| compound | space group | method | bulk modulus [GPa] |
|---|---|---|---|
| Ga2AlN3 (gallium aluminum nitride) | Cmc21, no. 36 | r2SCAN | 202 |
| Bi4Fe3O12 (bismuth iron oxide) | I-43d, no. 220 | r2SCAN+U | 44 |